compound & theory & cell volume [Å³] & number of formula units Z \\
\hline
cubic Lu$_{2}$Ge$_{2}$O$_{7}$ & r2SCAN+rVV10 & 939.0 & 8 \\